1. La₃Ta₂N₆ (I4/mmm): Ziman's formula (on r²SCAN's electron-phonon coupling, with PBEsol's spin-orbit correction) relative temperature coefficient of the electron-phonon resistivity, d(ln ρ)/dT, at 300 K 0.421 % per K